ZnCd3S2Te2 on GaSb at +0% strain, cation first by VASP (PBE) (remark: positive if it keeps its carrier in the second material) => valence band offset 1.04 eV, conduction band offset -0.493 eV
Al3GaAsSb3 on In2PAs at +0.45% strain, anion first by HSE06 with PBE spin-orbit shift and PBE potential alignment (remark: positive if it keeps its carrier in the second material) => valence band offset -0.361 eV, conduction band offset 0.392 eV